Calculated properties

We ran r²SCAN on EuBi2S4 (europium bismuth sulfide) (space group No. 62) and found that its total magnetic moment per atom is 1.00 μB/atom.
We ran HSE on the (10-10) surface plane of NbMnAs (niobium manganese arsenide) (space group No. 189) (t_film = 5.6 Å) (remark: not the ground state) and found that its total magnetic moment per atom is 0.93 μB/atom.
We ran r²SCAN on intermetallic La3Ir2Cu (space group No. 62) and found that its total magnetic moment per atom is 0.00 μB/atom.
When Cr(NH3)4ICl2 (space group C2/m) is calculated with r²SCAN+U+rVV10, the total magnetic moment per atom is 0.00 μB/atom.
We ran r²SCAN on Y4Rh7Ge6 (yttrium rhodium germanide) (space group No. 139) and found that its total magnetic moment per atom is 0.00 μB/atom.
We ran r²SCAN on CrCo3 (space group P-6m2) and found that its total magnetic moment per atom is 1.05 μB/atom.
We ran r²SCAN+rVV10 on Gd7Ni2Te2 (gadolinium nickel telluride) (space group No. 44) (remark: the magnetic order is undecided) and found that its total magnetic moment per atom is 5.00 μB/atom.
We ran OFR2 on Cu5Fe (space group Cmmm) and found that its total magnetic moment per atom is 0.47 μB/atom.
We ran r²SCAN on GeSi2N4 (space group No. 148) and found that its total magnetic moment per atom is 0.00 μB/atom.
We ran HSE06+D3 on (SeOF3)(PF6) (space group Pnma) and found that its total magnetic moment per atom is 0.00 μB/atom.
We ran r²SCAN on Co6NiRh (space group Amm2) and found that its total magnetic moment per atom is 1.65 μB/atom.
When intermetallic Eu4PtPd (space group No. 12) is calculated with HSE, the total magnetic moment per atom is 4.73 μB/atom.
We ran r²SCAN on intermetallic BaSrMg (space group No. 62) and found that its total magnetic moment per atom is 0.07 μB/atom.
We ran HSE on Ti3PtO (space group Pm-3m) (remark: doubtful) and found that its total magnetic moment per atom is 0.18 μB/atom.
We ran v2-sregTM on intermetallic WCo6Al5 (space group No. 65) (ferromagnetic (001) planes stacked antiferromagnetically) and found that its total magnetic moment per atom is 0.00 μB/atom.
When CaHfO3 (space group R3c) is calculated with HSE, the total magnetic moment per atom is 0.00 μB/atom.
When AlSI (space group No. 29) is calculated with rev-vdW-DF2, the total magnetic moment per atom is 0.00 μB/atom.
When Sr3V2O6 (strontium vanadium oxide) (space group No. 2) is calculated with r²SCAN+U, the total magnetic moment per atom is 0.00 μB/atom.
When La2Co3AgSi4 (space group C222) is calculated with r²SCAN, the total magnetic moment per atom is 0.33 μB/atom.
When π-phase Mg3FeAl9Si5 is calculated with r²SCAN, the total magnetic moment per atom is 0.00 μB/atom.
We ran r²SCAN+rVV10 on Cu2MgSnSe4 (space group I-42m) and found that its total magnetic moment per atom is 0.00 μB/atom.
We ran r²SCAN on intermetallic Mn2Ru3Al (space group No. 65) and found that its total magnetic moment per atom is 0.00 μB/atom.
We ran r²SCANh on Ti16Sn8O47Se (space group Cm) and found that its total magnetic moment per atom is 0.00 μB/atom.
When V2GaO6 (vanadium gallium oxide) (space group No. 12) is calculated with TPSS, the total magnetic moment per atom is 0.11 μB/atom.